DFT results

Crystal & Space group & Functional & Remark & Result \\
\hline
Cd1 Cu2 O4 Sn1 & No. 164 & PBE & - & net moment per formula unit 0.00 μB \\
Fe3 Mn1 Ni1 O8 V1 & No. 2 & r2SCAN+U & - & net moment per formula unit 2.00 μB \\
C1 Pt1 Ta2 & No. 194 & r2SCAN & - & net magnetic moment 0.00 μB/formula unit \\
Co1 Ni1 Sr1 & No. 74 & r2SCAN & - & net moment 1.70 μB per formula unit \\
S7 Se1 Sn3 V1 & No. 156 & PBE+D3(BJ) & another spin order may be lower & net moment per formula unit 1.03 μB \\
Ba7 O24 Pb6 Sr1 Ti2 & No. 146 & HSE06 & - & net moment per formula unit 0.00 μB \\
CrZn12 & Im-3 & HSE12s & not the ground state & magnetic moment per formula unit 4.21 μB \\
Ni1 Zn4 Zr1 & No. 51 & r2SCAN & - & magnetic moment per formula unit 0.00 μB \\
Al2 Mn1 Si1 & No. 139 & LDA & another spin order may be lower & magnetic moment per formula unit 1.41 μB \\
Au3 Bi2 Rb3 & No. 166 & r2SCAN & - & magnetic moment per formula unit 0.00 μB \\
Rb3MoF6 & P21/c & r2SCAN+U & - & magnetic moment 3.0 μB/formula unit \\
trigonal K2GeF6 & - & r2SCAN+rVV10 & - & net moment 0.00 μB per formula unit \\
high-pressure orthorhombic FeP4 & - & r2SCAN & - & magnetic moment 0.00 μB/formula unit \\
Al2 Co3 Ir2 Pt1 & No. 47 & HSE06 & another spin order may be lower & magnetic moment per formula unit 7.04 μB \\
Ba1 Fe1 La1 O6 Pb1 & No. 4 & r2SCAN+U & - & magnetic moment 0.00 μB per formula unit \\
Al5 Co2 Ni2 Ru1 & No. 99 & PBEsol & - & net magnetic moment 0.25 μB per formula unit \\
Al1 Ge1 Se3 Si1 Zr3 & No. 115 & r2SCAN & - & total magnetic moment 0.00 μB/formula unit \\
Br1 N1 Zr1 & No. 123 & r2SCAN+rVV10 & - & total spin moment 0.00 μB/formula unit \\
Ga2 Mn6 Sn4 Tm1 & No. 191 & r2SCAN & 4f moments left out & total magnetic moment per formula unit 0.00 μB \\
MgZnBe4N4 & P-3m1 & r2SCAN & - & total magnetic moment 0.00 μB/formula unit \\
Fe3 O4 & No. 74 & r2SCAN & - & magnetic moment 4.00 μB per formula unit \\
CoFe2 & Cmmm & PW91 & - & total magnetic moment 6.79 μB/formula unit \\
Ca3 Lu4 O9 & No. 146 & r2SCAN & - & magnetic moment per formula unit 0.00 μB \\
Co2 Fe1 Hf3 Pt6 & No. 12 & HISS & another spin order may be lower & total spin moment per formula unit 6.05 μB \\